Calculated properties

cubic P1 Rh1 Ti1 (F-43m, cubic) was studied in TPSS, where its cell volume (Z = 4) equals 188.4 Å³.
cubic Ag1 La1 Ni4 (F-43m, cubic) was studied in DFT (LDA), where its cell volume equals 333.7 Å³ and its number of formula units Z equals 4.
Within DFT-PBE, tetragonal Cd3 S2 Se1 (I4/mmm, tetragonal) is found to have a cell volume of 262.1 Å³ and a number of atoms in the cell of 12.
Within BEEF-vdW, monoclinic Eu1 K1 S4 Si1 (P2_1, monoclinic) is found to have a cell volume (14 atoms) of 376.9 Å³ and a volume per atom of 26.92 Å³.
Within r2SCAN+rVV10, trigonal Cd3 I2 P1 (P-3m1, trigonal) is found to have a cell volume of 400.9 Å³, a number of formula units Z of 2 and a volume per atom of 33.41 Å³.
trigonal Hf1 O2 (P-3m1, trigonal) was studied in PBE+D3(BJ), where its cell volume equals 41.78 Å³, its number of atoms in the cell equals 3 and its volume per atom equals 13.93 Å³.
Within DFT (r2SCAN), rhombohedral Lu1 O6 Y3 (R-3, rhombohedral) is found to have a cell volume (hexagonal axes) of 882.6 Å³, a number of formula units Z of 6 and a volume per atom of 14.71 Å³.
Cu6BC5N2 (P3m1) was studied in r2SCAN+rVV10, where its cell volume equals 121.7 Å³ and its number of formula units Z equals 1.